Calculated properties

| crystal | symmetry | expt. | method | result |
|---|---|---|---|---|
| Br2NpO | #8 | - | r2SCAN+rVV10 | energy above the convex hull 0.0 meV/atom; cohesive energy per atom 5.07 eV per atom; ρ 7.27 g cm⁻³; spin-orbit-corrected formation energy per atom -2.385 eV per atom |
| AsCsRb2S4 | #121 | - | r2SCAN+rVV10 | energy above the convex hull 97 meV/atom; cohesive energy per atom 3.21 eV per atom; ρ 2.98 g cm⁻³ |
| CoO4Re | #65 | - | r2SCAN+U | energy above the convex hull 34 meV/atom; ρ 7.93 g cm⁻³; spin-orbit-corrected formation energy per atom -1.628 eV per atom |
| BeBiF5 | #15 | - | r2SCAN | energy above the convex hull 83 meV/atom; cohesive energy per atom 4.41 eV per atom; ρ 4.64 g cm⁻³; spin-orbit-corrected formation energy per atom -2.822 eV per atom |
| YAlCO | R-3m | - | r2SCAN | energy above the convex hull 19 meV/atom; cohesive energy per atom 6.39 eV per atom; ρ 4.47 g cm⁻³ |
| MgRa2Sb2 | #72 | - | r2SCAN+rVV10 | energy above the convex hull 0.0 meV/atom; cohesive energy per atom 3.22 eV per atom; ρ 6.00 g cm⁻³; spin-orbit-corrected formation energy per atom -1.073 eV per atom |
| C5H5CuIN3O | C2/c | - | r2SCAN+rVV10 | energy above the convex hull 188 meV/atom; cohesive energy per atom 4.75 eV per atom; ρ 2.70 g cm⁻³; spin-orbit-corrected formation energy per atom -0.178 eV per atom |
| C-type InO9P3 | - | InO9P3 (monoclinic, Cc): density 3.44 g/cm³ (calculated from lattice parameters) | r2SCAN | energy above the convex hull 0.0 meV/atom; cohesive energy per atom 5.20 eV per atom; ρ 3.38 g cm⁻³ |
| Cl6H2Se | #15 | - | r2SCAN+rVV10 | energy above the convex hull 25 meV/atom; cohesive energy per atom 2.24 eV per atom; ρ 2.36 g cm⁻³ |
| Ga2S4Sr | #97 | - | r2SCAN | energy above the convex hull 33 meV/atom; cohesive energy per atom 4.10 eV per atom; ρ 3.54 g cm⁻³ |
| Cl8Co2NaRb | #1 | - | r2SCAN+U+rVV10 | energy above the convex hull 84 meV/atom; ρ 2.69 g cm⁻³ |
| As2CeRa | #166 | - | r2SCAN+rVV10 | energy above the convex hull 49 meV/atom; cohesive energy per atom 4.42 eV per atom; ρ 6.69 g cm⁻³; spin-orbit-corrected formation energy per atom -1.395 eV per atom |
| C12H11Cl3N3Ru | #2 | - | r2SCAN+rVV10 | energy above the convex hull 242 meV/atom; cohesive energy per atom 4.93 eV per atom; ρ 1.96 g cm⁻³ |
| CmZnPO | #166 | - | r2SCAN | energy above the convex hull 0.0 meV/atom; cohesive energy per atom 4.83 eV per atom; ρ 8.62 g cm⁻³; total moment μ_tot 0.00 μB per formula unit; spin-orbit-corrected formation energy per atom -1.950 eV per atom |
| Ag2BeS4Sn | #121 | - | r2SCAN | energy above the convex hull 36 meV/atom; cohesive energy per atom 3.59 eV per atom; ρ 4.63 g cm⁻³; spin-orbit-corrected formation energy per atom -0.508 eV per atom |
| Ca2CuO8P2 | #2 | - | r2SCAN+U | energy above the convex hull 0.0 meV/atom; ρ 3.29 g cm⁻³ |
| YCrTiO6 | Cc | - | r2SCAN+U | energy above the convex hull 106 meV/atom; ρ 4.49 g cm⁻³ |
| C12H9BrN2 | #2 | - | r2SCAN+rVV10 | energy above the convex hull 219 meV/atom; cohesive energy per atom 5.21 eV per atom; ρ 1.76 g cm⁻³ |
| C14H19N3 | #4 | - | r2SCAN+rVV10 | energy above the convex hull 158 meV/atom; cohesive energy per atom 4.68 eV per atom; ρ 1.25 g cm⁻³ |
| Ac2O6Pu | #58 | - | r2SCAN | energy above the convex hull 57 meV/atom; cohesive energy per atom 6.30 eV per atom; ρ 7.31 g cm⁻³; spin-orbit-corrected formation energy per atom -3.316 eV per atom |
| CoKO8S2 | #2 | - | r2SCAN+U | energy above the convex hull 8 meV/atom; ρ 3.03 g cm⁻³ |
| CoFS | #10 | - | r2SCAN | energy above the convex hull 137 meV/atom; cohesive energy per atom 4.07 eV per atom; ρ 4.54 g cm⁻³ |
| Cl6FeRbRu | #5 | - | r2SCAN+U+rVV10 | energy above the convex hull 45 meV/atom; ρ 3.04 g cm⁻³ |
| C26H20CoN10S2 | C2/m | - | r2SCAN+rVV10 | energy above the convex hull 224 meV/atom; cohesive energy per atom 5.16 eV per atom; ρ 1.64 g cm⁻³ |